Compound	Space group	System	Functional	Remark	Result	expt.
BBaF5	Pmn2_1	+0.5% biaxial strain in the (001) plane	HSE06+BSE	-	binding energy of the lowest zero-momentum exciton 2.075 eV; lowest bright exciton energy 7.822 eV; index of refraction n at a wavelength of 589 nm accounting for electron-hole attraction 1.512	-
potassium peroxide (KO)	P-62m	-	HSE06+BSE	-	binding energy of the lowest zero-momentum exciton 2.815 eV	-
AgBrCl3In	P1	-	G0W0+BSE	-	binding energy of the lowest zero-momentum exciton 0.820 eV; lowest bright exciton energy 4.382 eV; index of refraction n at a wavelength of 589 nm accounting for electron-hole attraction 1.782	-
yttrium indium tantalum oxide YInTa2O8	P2	-	HSE06+BSE	-	binding energy of the lowest zero-momentum exciton 0.680 eV; 589 nm reflectivity 13.59 %; real part of the complex refractive index at 589 nm 2.168	-
Mg2TiO4	P-3m1	+1.5% shear strain between [1-100] and [0001]	HSE06+BSE	-	binding energy of the lowest zero-momentum exciton 1.923 eV; lowest bright exciton energy 4.444 eV; index of refraction n at a wavelength of 589 nm accounting for electron-hole attraction 1.918	unstrained Mg2TiO4 (cubic, Fd-3m): refractive index 1.959 (at 589 nm)
GaO2PS2	P1	-	HSE06+BSE	-	binding energy of the lowest zero-momentum exciton 1.050 eV; lowest bright exciton energy 3.683 eV; index of refraction n at a wavelength of 589 nm accounting for electron-hole attraction 2.084	-
carbon diselenide (CSe2)	Pbcn	-	HSE06+BSE	-	binding energy of the lowest zero-momentum exciton 1.998 eV	-
F2LuO6ScSe2	Pm	-	HSE06+BSE	doubtful	binding energy of the lowest zero-momentum exciton 1.429 eV; lowest bright exciton energy 3.961 eV; index of refraction n at a wavelength of 589 nm accounting for electron-hole attraction 1.861	-
zircon-type lutetium orthovanadate	-	+2.4% biaxial strain in the (001) plane	HSE06+BSE	doubtful	binding energy of the lowest zero-momentum exciton 1.190 eV; lowest bright exciton energy 4.101 eV; index of refraction n at a wavelength of 589 nm accounting for electron-hole attraction 2.147	-
C9H8BrNO	P-1	-	HSE06+BSE	-	binding energy of the lowest zero-momentum exciton 2.310 eV; lowest bright exciton energy 3.223 eV	-
zirconium germanate (ZrGeO4)	I-4m2	on the lattice of ZrSnO4	HSE06+BSE	-	binding energy of the lowest zero-momentum exciton 0.603 eV; lowest bright exciton energy 3.414 eV; index of refraction n at a wavelength of 589 nm accounting for electron-hole attraction 2.165	-
LaYO3	P2/c	-	HSE06+BSE	doubtful	binding energy of the lowest zero-momentum exciton 0.617 eV; index of refraction n at a wavelength of 589 nm accounting for electron-hole attraction 2.073	-